DFT results

Q: What does PBEsol+DMFT give for a MgYNi2Ga2(11-20) slab (space group P-3m1, trigonal) (film thickness 4.2 Å)?
A: The electronic specific-heat coefficient γ is 10.608 mJ/(mol K²).

Q: What does DFT-r2SCAN give for Sc2S3 (space group C2/m)?
A: The vibrational entropy S_vib at T = 50 K is 6.5 J/(mol K), the vibrational entropy S_vib at T = 100 K is 31.0 J/(mol K), the vibrational entropy S_vib at T = 200 K is 86.0 J/(mol K), the vibrational entropy S_vib at T = 298 K is 128.0 J/(mol K), the vibrational entropy S_vib at T = 600 K is 210.5 J/(mol K) and the vibrational entropy S_vib at T = 1000 K is 273.0 J/(mol K).
Measurements on Sc2S3 (Fddd) find a standard entropy of 29.5 cal/(mol K) (298 K).

Q: What does PBEsol+DMFT give for MnCo4Fe4 (space group I4/mmm, tetragonal)?
A: The electronic specific-heat coefficient γ is 71.892 mJ/(mol K²).

Q: What does DFT-r2SCAN give for CoNi3 (space group Imm2, orthorhombic)?
A: The energy above the ground-state hull is 39 meV atom⁻¹, the E_coh is 4.65 eV atom⁻¹, the DOS at the Fermi level is 1.06 per eV per atom, the bare electronic specific heat coefficient γ is 10.00 mJ/(mol K²) and the theoretical density is 9.23 g cm⁻³.

Task: estimate the DFT-r2SCAN result for ScZr5N4 (space group C2/m).
Answer: energy above the ground-state hull 66 meV atom⁻¹, E_coh 6.77 eV atom⁻¹, DOS at the Fermi level 0.39 per eV per atom, bare electronic specific heat coefficient γ 9.3 mJ/(mol K²) and theoretical density 6.38 g cm⁻³

Task: estimate the DFT-r2SCAN result for PdPt5Ag2 (space group I4/mmm, tetragonal).
Answer: energy above the ground-state hull 52 meV atom⁻¹, E_coh 4.78 eV atom⁻¹, DOS at the Fermi level 1.13 per eV per atom, bare electronic specific heat coefficient γ 21.36 mJ/(mol K²), theoretical density 17.18 g cm⁻³ and heat of formation with spin-orbit effects included 0.005 eV atom⁻¹

Q: What does DFT-r2SCAN give for rubidium molybdate (Rb2MoO4) (space group C2/m, monoclinic)?
A: The constant-volume heat capacity at 50 K is 58.8 J/(mol K), the constant-volume heat capacity at 100 K is 93.8 J/(mol K), the constant-volume heat capacity at 200 K is 125.3 J/(mol K), the constant-volume heat capacity at 298 K is 141.4 J/(mol K), the constant-volume heat capacity at 600 K is 162.4 J/(mol K) and the constant-volume heat capacity at 1000 K is 169.4 J/(mol K).

Task: estimate the r2SCAN, quasi-harmonic to first order, at constant pressure, with the electrons' part, if any result for C14 FeBe2 (space group P63/mmc).
Answer: CP (r²SCAN, T = 300 K) 53.1 J/(mol K)

Q: What does r2SCAN+rVV10 give for amorphous Ta0.61Nb0.17Bi0.11Ge0.11Ox (remark: a learned potential made the glass)?
A: The vibrational entropy S_vib at room temperature is 2.51 k_B per atom and the zero-point energy per atom is 70.5 meV atom⁻¹.

Q: What does r2SCAN+U give for Sr3Fe2VO9 (space group P-3m1, trigonal)?
A: The energy above the ground-state hull is 53 meV atom⁻¹, the DOS at the Fermi level is 0.08 per eV per atom, the bare electronic specific heat coefficient γ is 2.9 mJ/(mol K²) and the theoretical density is 5.44 g cm⁻³.

Task: estimate the PBEsol, harmonic result for Au3Cd5 (space group I4/mcm, tetragonal) (element: Au).
Answer: top-to-bottom frequency ratio of the lowest-lying gap in the PBEsol phonon spectrum (1 when there is no gap) 1, PBEsol zero-point energy 16.9 meV atom⁻¹, vibrational entropy at 298 K (PBEsol) 392.0 J/(mol K), PBEsol gold phonon band center 79 cm-1, average force constant of the Au atoms from DFT-PBEsol 94 N/m and one-dimensional root mean square displacement of gold atoms at 0 K (PBEsol) 0.03896 Å

Q: What does r2SCAN+rVV10 give for amorphous Y0.7Al0.11Zr0.1Hf0.09Ox (remark: a learned potential made the glass)?
A: The vibrational entropy S_vib at room temperature is 2.45 k_B per atom and the zero-point energy per atom is 63.8 meV atom⁻¹.